DFT results

formula; symmetry; measured; theory; upper edge divided by lower edge of the lowest-frequency gap in the r2SCAN phonon spectrum (set to 1 without a gap); zero-point energy (r2SCAN) [meV atom⁻¹]; vibrational entropy S_vib at 298 K (r2SCAN) [J/(mol K)]
PtCaGe2Te6; R-3m; -; r2SCAN+rVV10, harmonic; 1; 20.4; 434
V3SiC2; P6_3/mmc; -; r2SCAN, harmonic; 1.38; 71.2; 100.2
RhY3O; Pnma; -; r2SCAN, harmonic; 1.06; 30.5; 174.5
Ni2Ac; P6/mmm; -; r2SCAN, harmonic; 1; 22.7; 123.6
BeCdSi2As4; I-4; -; r2SCAN, harmonic; 1.42; 44.9; 221.6
LiNbO3-type magnesium metastannate (MgSnO3); -; -; r2SCAN, harmonic; 1.16; 71.7; 80.0
LaBa2As2Cl; P-3m1; -; r2SCAN, harmonic; 1; 19.6; 261.6
Rb3CO3F; R-3c; -; r2SCAN+rVV10, harmonic; 1.1; 64.6; 252.8
ZrCu2Si2; I4/mmm; -; r2SCAN, harmonic; 1.51; 43.7; 132.5
ScBe3N3; P6_3/mmc; -; r2SCAN, harmonic; 1; 98.5; 71.4
Ag4Zn3; I4/mmm; -; r2SCAN, harmonic; 1; 20.8; 297.5
MoPt2O4; C2/c; -; r2SCAN, harmonic; 1.03; 67.9; 148.4
CuSc2Se; Cmcm; -; r2SCAN, harmonic; 1; 30.3; 133.2
Rb4O; Cmmm; -; r2SCAN+rVV10, harmonic; 1.54; 16.3; 272.5
aluminum phosphate (AlPO4); P-1; AlPO4 (phase not stated): standard entropy = 91 J/(mol K) (298 K); r2SCAN, harmonic; 1.17; 103.7; 75.6
TiGeO4; Cmmm; -; r2SCAN, harmonic; 1; 77.6; 88.8